DFT results

Q: What does r2SCAN+U give for F6LiMoSr (#149)?
A: The electron density of states mass is 0.37 m_e, the effective density of conduction states at 300 K is 5.7e+18 per cm³, the distance to the next conduction band of its spin is 0.62 eV, the distance to the conduction bottom of the other spin is 0.19 eV, the hole mass is 38 m_e and the hole density of states mass is 21 m_e.

Task: estimate the r2SCAN+rVV10 result for CuF4Pd (#14).
Answer: magnetic moment 0.17 μB/atom

Q: What does PET-OMAD-S (machine-learned potential) give for CdZn3Se4 (R3m) (+2.4% biaxial strain in the (11-20) plane)?
A: The energy relative to the unstrained cell is 8.877 meV/atom and the mean in-plane stress, positive in tension is 2.464 GPa.

Task: estimate the r2SCAN+rVV10 with HSE06 band edges result for F on Se's site in Ag2CdSiTeSe3 (Cm) (site 2a at 0.85 0 0.7, in the growth that favours it most).
Answer: formation energy with Fermi level in mid gap 1.27 eV

Task: estimate the r²SCAN result for GaPt2 (#62).
Answer: states at the Fermi level 0.37 per eV per atom

Q: What does r²SCAN give for lanthanum indium oxide (#185)?
A: The electron Frohlich coupling is 1.67, the electron polaron binding is 104 meV, the electron polaron mass is 0.58 m_e and the mean longitudinal polar phonon is 61 meV.

Task: estimate the r2SCAN+rVV10 result for PdTeO3 (P21/m).
Answer: hole mass (along b) 0.80 m_e, hole mass (at 9° from [101]) 2.5 m_e and hole mass (at 19° from [10−1]) 4.5 m_e

Q: What does r2SCAN+U give for quadruple perovskite Cu3Mn4O12Sm?
A: The highest NQR line (O) is 1.37 MHz.

Task: estimate the r²SCAN result for the (101) surface of Mo2Ir3B5 (Imm2).
Answer: surface energy 2.54 J/m2

Task: estimate the r²SCAN result for Ti3Rh2Cu (Cmmm).
Answer: electrons per atom (filled shells, Ti 3d) 2.8, band centre from the Fermi level (filled shells, Ti 3d) -2.43 eV, electrons per atom (filled shells, Rh 4d) 8.3, band centre from the Fermi level (filled shells, Rh 4d) -3.63 eV, electrons per atom (filled shells, Cu 3d) 9.7 and band centre from the Fermi level (filled shells, Cu 3d) -3.56 eV

Task: estimate the r2SCAN shifted to the HSE06 gap result for HILi2O (#62).
Answer: onset of direct absorption at 1 per μm 5.52 eV, computed onset above band gap 0.07 eV, onset of direct absorption at 10 per μm 6.11 eV, direct absorption at 589 nm 0.00 per μm and efficiency of an ideal solar cell 0.5 μm thick by direct absorption 0.0 %

Task: estimate the HSE result for C2CoSc (#129).
Answer: density of states within about 0.2 eV of the Fermi level 0.093 states/eV per atom